Task: estimate the PBE result for Rh6W5Hf5Mg2 in P-3m1.
Answer: volume of the unit cell 301.0 Å³ and number of atoms in the cell 18

Task: estimate the r2SCAN result for parkerite-type Bi2Pd3Se2.
Answer: volume of the conventional unit cell 624.4 Å³ and number of atoms in the cell 28

Task: estimate the r2SCAN result for Hf2Ge in I4/mcm.
Answer: cell volume (12 atoms) 230.3 Å³

Q: What does PBEsol give for zinc blende aluminum arsenide in F-43m?
A: The unit cell volume (Z = 4) is 182.7 Å³.

Task: estimate the r2SCAN+U result for NiSiF6 in R-3.
Answer: cell volume V (hexagonal axes) 258.7 Å³ and number of atoms in the cell 24

Q: What does r2SCAN give for NiZrP8 in P-31c?
A: The unit cell volume is 324.4 Å³ and the number of formula units Z is 2.

Q: What does PET-MAD-S 1.6 (machine-learned potential) give for Ta4Pd in I4/mmm?
A: The unit cell volume (Z = 2) is 173.6 Å³.

Task: estimate the r2SCAN+rVV10 result for B2 nickel monoaluminide in Pm-3m.
Answer: unit-cell volume 23.31 Å³ and number of atoms in the cell 2

Task: estimate the r2SCAN result for NaZnInF4 in P21/m.
Answer: unit-cell volume (Z = 2) 207.9 Å³ and volume per atom 14.85 Å³

Q: What does LDA give for HgZn2O3 in R-3m?
A: The unit cell volume (hexagonal axes) is 209.6 Å³ and the number of formula units Z is 3.

Q: What does SevenNet-l3i5 (machine-learned potential) give for PdCo in R-3m?
A: The unit-cell volume (hexagonal axes, 6 atoms) is 80.84 Å³.

Q: What does EAM (force field) give for W5Mo4 in P-3m1?
A: The volume of the unit cell is 143.1 Å³, the number of formula units Z is 1 and the volume per atom is 15.90 Å³.

Q: What does MACE-MPA-0 (machine-learned potential) give for Ga5P4Sb in I-4m2?
A: The cell volume is 448.9 Å³ and the number of formula units Z is 2.

Q: What does PBEsol give for Tc2MoZr in Fm-3m?
A: The volume of the unit cell (16 atoms) is 252.5 Å³.

Task: estimate the r2SCAN result for Li3Ga2H12B in P2/c.
Answer: volume of the conventional unit cell 382.7 Å³, number of formula units Z 2 and volume per atom 10.63 Å³

Q: What does PET-OMat-S (machine-learned potential) give for Y4SiSe3 in I4/mmm?
A: The unit cell volume is 389.1 Å³ and the number of atoms in the cell is 16.

Task: estimate the PBEsol result for In2NAs in P3m1.
Answer: conventional cell volume (Z = 1) 84.89 Å³

Q: What does PET-OMat-S (machine-learned potential) give for Ti2ZrHfN4 in Cmmm?
A: The unit cell volume is 174.5 Å³, the number of atoms in the cell is 16 and the volume per atom is 10.90 Å³.

Task: estimate the MACE-MPA-0 (machine-learned potential) result for IrMo2 in Fm-3m.
Answer: unit cell volume 214.3 Å³ and number of atoms in the cell 12

Task: estimate the PBEsol result for Mg3Pd in Pm-3m.
Answer: unit cell volume 71.89 Å³ and number of atoms in the cell 4

Q: What does PBEsol give for WYN3 in C2/c?
A: The unit-cell volume (Z = 8) is 593.3 Å³.

Task: estimate the r2SCAN+U result for CrYbF5 in C2/c.
Answer: unit-cell volume 409.6 Å³ and number of formula units Z 4

Task: estimate the PBEsol result for SnHfO4 in R-3m.
Answer: unit cell volume (hexagonal axes, 18 atoms) 194.3 Å³

Task: estimate the r2SCAN result for CaAg4O3 in P1.
Answer: unit cell volume 1272 Å³ and number of atoms in the cell 80

Q: What does HSEsol give for La5YAu4Hg2 in I4mm?
A: The conventional cell volume (24 atoms) is 634.2 Å³.

Q: What does r2SCAN+rVV10 give for CH3N5OZn in Pbcm?
A: The volume of the conventional unit cell is 421.1 Å³ and the number of atoms in the cell is 44.

Task: estimate the LDA result for Ag2CaSe2 in P-3m1.
Answer: volume of the conventional unit cell 106.8 Å³, number of atoms in the cell 5 and volume per atom 21.36 Å³

Task: estimate the HISS result for Pb3SeTe2 in P-3m1.
Answer: unit-cell volume 194.9 Å³ and number of formula units Z 1

Task: estimate the BEEF-vdW result for Sn2VS6 in R-3.
Answer: volume of the unit cell (hexagonal axes, Z = 3) 642.5 Å³ and volume per atom 23.80 Å³

Task: estimate the LAK result for GaNi2CaSi in I4mm.
Answer: volume of the conventional unit cell 164.2 Å³ and number of atoms in the cell 10

Q: What does r2SCAN give for AlIn4PAs4 in Cm?
A: The unit cell volume is 532.6 Å³ and the number of formula units Z is 2.

Q: What does HSE06 give for Rh3ZrB in Pm-3m?
A: The unit cell volume is 68.47 Å³ and the number of formula units Z is 1.